Task: estimate the r²SCAN result for a neutral Si-site vacancy in CrB-type strontium monosilicide in Cmcm (under silicon-rich conditions).
Answer: defect formation enthalpy ΔHf 1.8 eV

Task: estimate the r²SCAN result for rhombohedral Sr3U4N9 in R3.
Answer: calculated min. direct gap 0.47 eV and calculated E_gap with SO coupling 0.28 eV